crystal, symmetry, method, result
α-N2SZr2, -, DFT (r2SCAN), average Zr vibrational frequency ωav 210 cm⁻¹; average N vibrational frequency ωav 535 cm⁻¹; average S vibrational frequency ωav 231 cm⁻¹
Na4P3, "Cmcm, no. 63", DFT (r2SCAN), average Na vibrational frequency ωav 150 cm⁻¹; average P vibrational frequency ωav 224 cm⁻¹